| Crystal | Symmetry | Method | Remark | Result |
|---|---|---|---|---|
| Ca2Ni2Sn | C2/c | DFT-r2SCAN | - | cell volume V 413.2 Å³; number of formula units Z 4; volume per atom 20.66 Å³ |
| ScBSb2 | Amm2 | SevenNet-0 (machine-learned potential) | - | cell volume (32 atoms) 689.1 Å³ |
| InGa2Sb3 | Cc | DFT-r2SCAN | - | unit cell volume 739.7 Å³; number of atoms in the cell 24 |
| Zr2CoAl3 | P6_3/mmc | DFT-r2SCAN | - | cell volume V (12 atoms) 199.3 Å³ |
| Rh5Sn3 | P6_3/mcm | DFT-r2SCAN | - | unit cell volume 280.0 Å³; number of atoms in the cell 16 |
| WTiO4 | Imm2 | DFT-PBEsol | - | unit cell volume 192.6 Å³; number of atoms in the cell 12 |
| alpha-ditantalum carbide | - | OFR2 | - | unit cell volume 41.07 Å³; number of formula units Z 1 |
| MgTiO3 | P4mm | SevenNet-l3i5+D3(BJ) (machine-learned potential) | - | conventional cell volume 62.27 Å³; number of atoms in the cell 5 |
| titanium dinitride (TiN2) | Pnnm | MACE-MPA-0 (machine-learned potential) | - | cell volume (Z = 2) 56.39 Å³; volume per atom 9.399 Å³ |
| Sb4SiTe7 | P-3m1 | r²SCAN+rVV10 | - | unit cell volume 375.1 Å³; number of formula units Z 1 |
| CdZn7Te8 | R3m | DFT-PBE | - | cell volume V (hexagonal axes) 1455 Å³; number of atoms in the cell 48 |
| LiAuSe | Cmcm | DFT-HSE06 | - | unit cell volume (Z = 4) 278.6 Å³ |
| BaTiRhP2 | F222 | DFT-HSE06 | - | cell volume (20 atoms) 410.4 Å³ |
| Zn47Cr15Sn2N64 | Cm | DFT-r2SCAN | - | unit cell volume 2926 Å³; number of atoms in the cell 256; volume per atom 11.43 Å³ |
| MnAu5 | P-62m | vdW-DF-cx | - | unit-cell volume (6 atoms) 100.5 Å³ |
| pyrochlore Hg2Ni2OF6 | - | r²SCAN+U | - | unit-cell volume (Z = 8) 1113 Å³; volume per atom 12.65 Å³ |
| Nb2Cu | P4/nmm | DFT-r2SCAN | - | unit-cell volume 96.42 Å³; number of formula units Z 2 |
| CdCSe3 | R-3c | SevenNet-0+D3(BJ) (machine-learned potential) | - | unit cell volume (hexagonal axes, Z = 6) 691.9 Å³ |
| Cd4BeTe5 | I-4 | DFT-r2SCAN | - | unit cell volume 644.0 Å³; number of formula units Z 2 |
| InSn | P4/mmm | rMS-RPBEl | - | conventional cell volume (2 atoms) 53.52 Å³ |
| ZnPS3 | P4_2 | DFT-r2SCAN | - | conventional cell volume 570.2 Å³; number of atoms in the cell 20 |
| CaMnOS | Cmc2_1 | DFT-HSE06 | not the ground state | volume of the conventional unit cell (Z = 4) 297.6 Å³ |
| double perovskite Dy2CoTiO6 | - | DFT-r2SCAN | - | cell volume (Z = 2) 225.0 Å³; volume per atom 11.25 Å³ |
| RuLiO3 | Pmmm | r²SCAN+rVV10 | - | unit cell volume (5 atoms) 55.95 Å³ |